## tetragonal Ge2NbO8Sc in I-4, No. 82
DFT (PBEsol) results
cell volume (24 atoms): 239.1 Å³
volume per atom: 9.963 Å³

## hexagonal ZnIn2S4 (ZIS) in P6_3mc, No. 186
rev-vdW-DF2 results
cell volume: 322.8 Å³
number of atoms in the cell: 14

## scheelite zirconium germanate
DFT-LDA results
cell volume: 242.9 Å³
number of atoms in the cell: 24
volume per atom: 10.12 Å³

## CaRhF6 in R-3
r2SCAN meta-GGA results
cell volume (hexagonal axes, Z = 3): 349.4 Å³

## tetragonal ClLa2O4Sm in P4/mmm, No. 123
SevenNet-l3i5 (machine-learned potential) results
cell volume (8 atoms): 155.1 Å³

## tetragonal OsSiY in P4/nmm, No. 129
DFT (PBE) results
cell volume: 116.6 Å³
number of atoms in the cell: 6

## body-centered cubic niobium
AM05 results
cell volume: 34.92 Å³
number of atoms in the cell: 2

## fcc hafnium
DFT (PBEsol) results
cell volume (4 atoms): 86.04 Å³